{"compound": "TaSn3S8", "space_group": "C2/m, no. 12", "system": "nanosheet, 2-layer", "method": "rVV10", "cleaving energy [J m⁻²]": 0.37}
{"compound": "KNa2PO3S", "space_group": "Cm, no. 8", "system": "-1.5% (001) biaxial strain", "method": "r²SCAN", "lattice parameter along the a axis [angstrom]": 7.557, "length of lattice vector b [angstrom]": 7.784, "lattice constant c [angstrom]": 5.504, "ρ [g/cm^3]": 2.532, "average nearest-neighbor distance [angstrom]": 1.949, "minimum first-shell distance around O [angstrom]": 1.534}
{"compound": "Fe13Ge3", "space_group": "Pm-3m", "system": "+1.5% biaxial strain in the (001) plane, other dimensions held", "method": "PBEsol", "average nearest-neighbor distance [angstrom]": 2.449, "minimum first-shell distance around Fe [angstrom]": 2.437, "longest Fe bond length in the first coordination shell [angstrom]": 2.485}
{"compound": "Li3PS4", "space_group": "Pmn21", "method": "r2SCAN+rVV10", "E_form [eV/atom]": -1.08}
{"compound": "aluminum monotelluride", "space_group": "I4/mmm, no. 139", "method": "r2SCAN+rVV10", "volume [Å³ per atom]": 24.8}
{"compound": "Cs2PtC2", "space_group": "P-3m1, no. 164", "system": "H_i", "method": "DD-RSH-CAM", "(+1/0) donor level above the valence band [eV]": 0.89, "(+1/0) donor level below the conduction band [eV]": 1.66, "(0/-1) acceptor level above the valence band [eV]": 1.73, "(0/-1) acceptor level below the conduction band [eV]": 0.82}
{"compound": "Hf2Pt2GaSb", "space_group": "I-42d", "system": "holes", "method": "HSE06 + SOC", "thermoelectric power at 900 K and a carrier density of 1e+18 cm⁻³ [μV K⁻¹]": 656, "thermoelectric power at 900 K and a carrier density of 1e+19 cm⁻³ [μV K⁻¹]": 476, "thermoelectric power at 900 K and a carrier density of 1e+20 cm⁻³ [μV K⁻¹]": 281, "thermoelectric power at 900 K and a carrier density of 1e+21 cm⁻³ [μV K⁻¹]": 110}
{"compound": "FrEuW2O8", "space_group": "C2/c, no. 15", "method": "r2SCAN+U shifted to the HSE06 gap", "refractive index extrapolated to infinite wavelength": 2.07, "ε_inf": 4.27, "real part of the complex refractive index at 589 nm": 2.15, "optical birefringence (λ → ∞)": 0.068, "birefringence at 589 nm": 0.096, "direct-transition absorption onset at α = 1 × 10⁴ cm⁻¹ [eV]": 2.80}